Simulation summary

* rhombohedral NiPtCl6 (space group R-3): hybrid DFT (HSE06) cell volume V (hexagonal axes, Z = 3) 503.5 Å³